CaCo3V4O12 in Im-3 by r2SCAN → unit cell volume 392.8 Å³, number of formula units Z 2, volume per atom 9.820 Å³
Na2HgSiTe4 in I-4 by r2SCAN+rVV10 → unit-cell volume (16 atoms) 549.3 Å³, volume per atom 34.33 Å³
LiNbRhTl in F-43m, #216 by PET-OMat-S (machine-learned potential) → conventional cell volume 263.0 Å³, number of formula units Z 4, volume per atom 16.44 Å³
NdRhSn in P-62m, #189 by r2SCAN → cell volume (Z = 3) 200.1 Å³
K2AuOI in Pmma by r2SCAN → unit cell volume (Z = 2) 265.8 Å³
In2TeSSe in Cc by SevenNet-l3i5 (machine-learned potential) → unit cell volume 742.2 Å³, number of formula units Z 4
AuCu₂S₂ in I4/mmm, #139 by r2SCAN → conventional cell volume 171.0 Å³, number of formula units Z 2
Sc6In2BN in P4/mmm by r2SCAN → unit cell volume (Z = 1) 191.1 Å³, volume per atom 19.11 Å³
TiRu₂O₆ in P4₂/mnm, #136 by r2SCAN+U → unit-cell volume (Z = 2) 190.3 Å³
La₃PbO in Pm-3m, #221 by r2SCAN+rVV10 → conventional cell volume (5 atoms) 129.2 Å³
Mg₈Pt₂Bi₃ in Cmmm, #65 by r2SCAN → unit cell volume 609.7 Å³, number of formula units Z 2
Rh4Zn3Sb in I4/mmm by r2SCAN+SOC → volume of the conventional unit cell (16 atoms) 225.9 Å³
CaScPd₂ in P4/mmm, #123 by r2SCAN → volume of the unit cell (Z = 1) 78.92 Å³, volume per atom 19.73 Å³
Mg₂InN in R-3m, #166 by optB86b-vdW → unit cell volume (hexagonal axes) 203.8 Å³, number of atoms in the cell 12
Zr₅CuBi₃ in P6₃/mcm, #193 by r2SCAN → volume of the conventional unit cell 394.0 Å³, number of formula units Z 2
BiSbO2Te2 in Cmmm by PET-OMat-S (machine-learned potential) → unit-cell volume 291.1 Å³, number of atoms in the cell 12, volume per atom 24.26 Å³
CoFe in P-6m2, #187 by PBEsol (remark: doubtful: a missing or small moment may come from starting with too little spin, or none) → volume of the unit cell (2 atoms) 19.92 Å³, volume per atom 9.959 Å³
ScNiAl in P-62m, #189 by PBEsol → volume of the conventional unit cell 139.2 Å³, number of atoms in the cell 9, volume per atom 15.46 Å³
CaPt₃Si in I4mm, #107 by PBEsol → cell volume 174.7 Å³, number of formula units Z 2
Ba2PbNb2O8 in R-3m by r2SCAN → unit cell volume (hexagonal axes, 39 atoms) 665.8 Å³, volume per atom 17.07 Å³
CsKSb in Pnma, #62 by r2SCAN+rVV10 → cell volume (Z = 8) 995.0 Å³
NiAlSi in I4/mmm by r2SCAN → cell volume (Z = 12) 496.1 Å³, volume per atom 13.78 Å³
HfTiOS in R3m, #160 by HSE06 → unit cell volume (hexagonal axes, Z = 3) 157.7 Å³
Zr3Nb2Al3 in P63/mcm by PET-OMAD-S (machine-learned potential) → unit cell volume (Z = 2) 300.8 Å³
NiAg in R-3m, #166 by PBE → unit cell volume (hexagonal axes) 86.23 Å³, number of atoms in the cell 6, volume per atom 14.37 Å³
ReMoO₆ in P4/mmm, #123 by PET-OMat-S (machine-learned potential) → unit-cell volume (8 atoms) 110.1 Å³
K₃Cu₃P₂ in R-3m, #166 by PBEsol+D3(BJ) → conventional cell volume (hexagonal axes, Z = 3) 502.3 Å³
tin(II) chloride fluoride in P2₁/m, #11 by rev-vdW-DF2 → conventional cell volume (6 atoms) 141.1 Å³
TiCuGa in P6₃/mmc, #194 by r2SCAN → unit cell volume (Z = 2) 86.10 Å³
Ca₃Pd₂In₃Ge in P-62m, #189 by PBEsol → unit-cell volume (9 atoms) 202.2 Å³
LiZrSe₂ in P-3m1, #164 by r2SCAN-L → volume of the conventional unit cell 80.40 Å³, number of formula units Z 1
Y₃Zn₄Si₂ in C2/m, #12 by r2SCAN → volume of the conventional unit cell (Z = 2) 352.4 Å³